First-principles data

TaNbN2 in P3m1, trigonal by PBEsol => unit cell volume 51.33 Å³, number of formula units Z 1, volume per atom 12.83 Å³
NiMo2O7 in P21 by r2SCAN+U => unit cell volume (20 atoms) 331.2 Å³, volume per atom 16.56 Å³
Pd4CuAu3 in I4/mmm, tetragonal by r2SCAN => unit cell volume 247.8 Å³, number of atoms in the cell 16
hexagonal diamond Si by PBEsol => unit cell volume (4 atoms) 80.23 Å³, volume per atom 20.06 Å³
NbRhSi in F-43m, cubic by SevenNet-l3i5+D3(BJ) (machine-learned potential) => unit cell volume (12 atoms) 199.3 Å³
Rb4IrO6 in R-3c, rhombohedral by r2SCAN => unit cell volume (hexagonal axes) 1274 Å³, number of formula units Z 6
MnPd7Ge2 in I4/mmm, tetragonal by r2SCAN => unit cell volume 315.8 Å³, number of atoms in the cell 20
MgHgAs8 in P21, monoclinic by r2SCAN => unit cell volume (20 atoms) 487.4 Å³
Sc8Se6TeS5 in P2/m, monoclinic by rev-vdW-DF2 => unit cell volume (20 atoms) 466.6 Å³
MgTe in F-43m, cubic by r2SCAN+D4 => unit cell volume (Z = 4) 266.7 Å³
ZrCoZn in Cmcm by OFR2 => unit cell volume (12 atoms) 179.1 Å³
zinc-blende GaSb in F-43m by PBEsol => unit cell volume (8 atoms) 228.3 Å³, volume per atom 28.54 Å³
NaCaGd3Bi2Te2O13 in C2/m, monoclinic by r2SCAN => unit cell volume 1579 Å³, number of atoms in the cell 88
NaScAs2O7 in C2, monoclinic by MACE-MPA-0 (machine-learned potential) => unit cell volume (22 atoms) 300.9 Å³
NiAlAsSe in P-3m1, trigonal by r2SCAN+rVV10 => unit cell volume 148.5 Å³, number of formula units Z 2
FePt2 in I4/mmm, tetragonal by r2SCAN => unit cell volume 86.22 Å³, number of formula units Z 2
Pt2Ir2SiGe3 in Pm, monoclinic by PBEsol => unit cell volume 123.6 Å³, number of formula units Z 1, volume per atom 15.46 Å³
Ba3Al3Si2Ge in R32 by MACE-MPA-0 (machine-learned potential) => unit cell volume (hexagonal axes, 27 atoms) 748.3 Å³, volume per atom 27.72 Å³
KBi2 in Fd-3m by PBEsol => unit cell volume (Z = 8) 832.2 Å³, volume per atom 34.67 Å³
BaTa2O3(PO4)2 in R32, rhombohedral by r2SCAN => unit cell volume (hexagonal axes) 662.9 Å³, number of formula units Z 3, volume per atom 13.81 Å³
hexagonal Sb2Te by rVV10 => unit cell volume 303.1 Å³, number of atoms in the cell 9
Y3Sc2Ga2N7 in R-3m, rhombohedral by PBEsol => unit cell volume (hexagonal axes) 502.7 Å³, number of formula units Z 3
Ba3ZnP2O in P4/mmm, tetragonal by PBE => unit cell volume (Z = 1) 220.6 Å³, volume per atom 31.51 Å³
Ba4In4AsP3 in Pm, monoclinic by PBEsol => unit cell volume 356.1 Å³, number of formula units Z 1, volume per atom 29.68 Å³
Ti2Ni2Pd in P4/mbm, tetragonal by r2SCAN => unit cell volume 135.0 Å³, number of formula units Z 2
Ti4NbN5 in I4/m, tetragonal by PBE => unit cell volume 197.0 Å³, number of formula units Z 2
BiIn2S4 in P4/nnc, tetragonal by r2SCAN+rVV10 => unit cell volume (28 atoms) 755.4 Å³
Ta2Fe3AlSb in R3m, rhombohedral by r2SCAN => unit cell volume (hexagonal axes, Z = 3) 307.4 Å³, volume per atom 14.64 Å³
CoCuSn2 in I-4m2, tetragonal by PBEsol => unit cell volume (Z = 2) 131.5 Å³, volume per atom 16.44 Å³
MgF2 in P-31m, trigonal by r2SCAN => unit cell volume 96.03 Å³, number of atoms in the cell 9, volume per atom 10.67 Å³
PbAgBi in Cmc21, orthorhombic by PBEsol => unit cell volume 325.7 Å³, number of formula units Z 4
Ba4Zn6TlSiSn8 in I-42m, tetragonal by HSE06 => unit cell volume 1071 Å³, number of atoms in the cell 40, volume per atom 26.78 Å³